Computed values

Ga4Se3S, 2D sheet, biaxial strain ε_∥ = -0.5%
functional: SCAN
calculated smallest direct gap: 2.776 eV